* Eu2OsH6 (space group No. 225): DFT (r2SCAN) unit-cell volume (36 atoms) 421.9 Å³
* HfMoSi (space group Ima2): vdW-DF-C09 conventional cell volume 194.2 Å³, number of formula units Z 4
* CaIrRuGe2 (space group No. 119): vdW-DF3-opt1 unit-cell volume 176.3 Å³, number of atoms in the cell 10
* HoPt2Si (space group No. 62): DFT (r2SCAN) unit cell volume (16 atoms) 275.5 Å³
* ZnAlGeN3 (space group C2221): DFT (r2SCAN) conventional cell volume 264.5 Å³, number of formula units Z 4
* AgIn3As2Se2 (space group No. 115): DFT (r2SCAN) unit cell volume 226.5 Å³, number of formula units Z 1
* AgAuS (space group P21/m): r2SCAN+D4 conventional cell volume 132.8 Å³, number of formula units Z 2, volume per atom 22.13 Å³
* Bi3SbO7 (space group No. 2): DFT (r2SCAN) unit cell volume (22 atoms) 330.2 Å³
* HfFe2P2 (space group No. 164): DFT (r2SCAN) unit-cell volume (Z = 1) 72.30 Å³
* Zr3TiPb2C2 (space group No. 156): DFT (r2SCAN) unit cell volume 143.3 Å³, number of atoms in the cell 8
* ScAlO3 perovskite: DFT (r2SCAN) cell volume 185.6 Å³, number of formula units Z 4
* Ge2C (space group No. 164): DFT (r2SCAN) unit-cell volume 92.04 Å³, number of atoms in the cell 6, volume per atom 15.34 Å³
* Zr2Mo3C3Sn2 (space group No. 156): PET-OMAD-S (machine-learned potential) volume of the unit cell (Z = 1) 176.5 Å³, volume per atom 17.65 Å³
* CsFeSb (space group No. 129): mBEEF volume of the unit cell 247.9 Å³, number of formula units Z 2
* TiSi (space group No. 123): optB88-vdW unit-cell volume (2 atoms) 29.11 Å³, volume per atom 14.55 Å³
* Zn2SiTe4 (space group No. 82): hybrid DFT (HSE06) cell volume V (Z = 2) 417.3 Å³
* Cu15Mg8GeO32 (space group No. 12): r2SCAN+U unit cell volume 1231 Å³, number of atoms in the cell 112
* Ga2Al3As5 (space group Cm): vdW-DF3-opt1 cell volume 459.8 Å³, number of formula units Z 2, volume per atom 22.99 Å³
* ScAuO2 (space group P63/mmc): DFT-PBEsol cell volume V 108.3 Å³, number of atoms in the cell 8
* tetragonal TlSe: r2SCAN+rVV10 unit-cell volume (Z = 8) 454.1 Å³, volume per atom 28.38 Å³
* BaGa6 (space group P4/mmm): HSEsol volume of the conventional unit cell 150.4 Å³, number of formula units Z 1, volume per atom 21.49 Å³
* MgCdHg2Te4 (space group No. 25): r2SCAN+D3(BJ) unit cell volume 274.9 Å³, number of formula units Z 1
* HfFe4Zn (space group No. 216): SevenNet-l3i5 (machine-learned potential) conventional cell volume 307.2 Å³, number of formula units Z 4
* C15 ZrMo2: revTPSS conventional cell volume 431.0 Å³, number of atoms in the cell 24
* hexagonal WSi2 (space group P6422): DFT (r2SCAN) volume of the conventional unit cell 120.2 Å³, number of formula units Z 3
* ZrTiRh (space group No. 129): r2SCAN-L volume of the conventional unit cell (Z = 2) 104.5 Å³
* CaMn2NAs (space group Cmcm): SevenNet-l3i5 (machine-learned potential) unit cell volume 294.1 Å³, number of atoms in the cell 20
* He (space group No. 229): HSE06+D3 (remark: doubtful: two programs disagree under rVV10) unit-cell volume (2 atoms) 25.77 Å³
* PbBi2S4 (space group No. 63): PET-MAD-S 1.6 (machine-learned potential) unit cell volume 741.3 Å³, number of atoms in the cell 28
* GaVSe4 (space group No. 30): DFT-PBEsol unit cell volume 242.8 Å³, number of formula units Z 2
* CaTiN2 (space group No. 59): hybrid DFT (HSE06) unit cell volume 106.6 Å³, number of formula units Z 2, volume per atom 13.32 Å³
* GeSiC2 (space group No. 122): SevenNet-l3i5 (machine-learned potential) unit cell volume (16 atoms) 181.2 Å³